Simulation summary

cubic CsPF$_{6}$ [Fm-3m, No. 225]; r2SCAN+rVV10; cell volume V (Z = 4): 770.2 Å³
orthorhombic InAg$_{3}$O$_{2}$ [Cmme, No. 67]; LDA; volume of the unit cell: 410.5 Å³; number of atoms in the cell: 24
monoclinic CaMgO$_{2}$ [P2/m, No. 10]; r2SCAN; conventional cell volume (Z = 18): 910.1 Å³
hexagonal TaC [P6$_{3}$/mmc, No. 194]; PBEsol; cell volume V: 51.62 Å³; number of formula units Z: 2; volume per atom: 12.90 Å³
stannite Cu$_{2}$HgGeS$_{4}$ [I-42m, No. 121]; PBEsol+D3(BJ); conventional cell volume: 305.2 Å³; number of atoms in the cell: 16
orthorhombic In$_{2}$Al$_{2}$P$_{3}$As [Amm2, No. 38]; PBEsol; unit cell volume: 374.1 Å³; number of formula units Z: 2
tetragonal LaAgGa$_{2}$Al [I-4m2, No. 119]; PBEsol; unit-cell volume: 198.8 Å³; number of atoms in the cell: 10
YCu3S3 [R-3]; r2SCAN; unit-cell volume (hexagonal axes, 42 atoms): 733.7 Å³; volume per atom: 17.47 Å³
NbW3S8 [P-6m2]; rev-vdW-DF2; volume of the unit cell (12 atoms): 218.9 Å³
tetragonal NbGeAs [P4/nmm, No. 129]; HSE06; cell volume (Z = 2): 100.3 Å³
Y2H2ClI3 [P3m1]; PET-OMat-S+D3(BJ) (machine-learned potential); unit cell volume: 192.4 Å³; number of formula units Z: 1; volume per atom: 24.05 Å³
monoclinic W$_{3}$Mo$_{5}$N$_{8}$ [Pm, No. 6]; r2SCAN; unit-cell volume: 160.5 Å³; number of formula units Z: 1